formula & symmetry & case & theory & remark & result \\
\hline
sodium tetrafluoroferrate (NaFeF4) & P21/c & - & r2SCAN+U & elastically unstable & elastic tensor component C44 28.1 GPa; elastic tensor component C55 20.4 GPa; elastic tensor component C66 -2.4 GPa; elastic tensor component C15 10.3 GPa; elastic tensor component C25 11.6 GPa; elastic tensor component C35 -4.5 GPa \\
Y8SiAs4S3 & R-3m & - & r²SCAN & - & plasma frequency 3.69 eV; RMS Fermi velocity 7.50 ×10⁵ m/s; resistivity–mean free path product (ρλ) 27.1 ×10⁻¹⁶ Ω m²; minimum unscreened plasma frequency 3.69 eV; maximum plasma energy ħω_p 3.70 eV; ρλ product along the best axis 27.1 ×10⁻¹⁶ Ω m² \\
MnO12V4 & P1 & - & r2SCAN+U & - & elastic tensor component C44 56.4 GPa; elastic tensor component C55 61.7 GPa; elastic tensor component C66 25.9 GPa; elastic tensor component C14 6.1 GPa; elastic tensor component C15 4.4 GPa; elastic tensor component C16 3.8 GPa \\
PbFCl-type neodymium oxychloride & - & C dopant on an O site & r2SCAN with HSE06 band edges & further charges may be stable & unpaired electron count at charge -2 0.00 \\
ZnSnSi2O6 & C2/c & - & r²SCAN & - & me* 1.50 m₀ \\
Ba3O9Sc4 & R-3 & n-type conduction & HSE06 with spin–orbit coupling & - & thermopower at room temperature for a doping level of 1e+18 cm⁻³ -700 μV/K; thermopower at room temperature for a doping level of 1e+19 cm⁻³ -501 μV/K; thermopower at room temperature for a doping level of 1e+20 cm⁻³ -304 μV/K; thermopower at room temperature for a doping level of 1e+21 cm⁻³ -118 μV/K \\
I4/mmm WSi2(101) on Ibam SiS2(110), fit 3 & - & - & r2SCAN+rVV10 & - & minimum distance across the interface d_min 2.87 Å; interfacial dipole 0.425 eV \\
Y2RhGa3 & Cm & - & r2SCAN+rVV10 & - & density ρ 6.97 g cm⁻³; energy relative to competing phases 39 meV per atom; E_coh per atom 4.77 eV atom⁻¹; DOS at EF 0.57 per eV per atom \\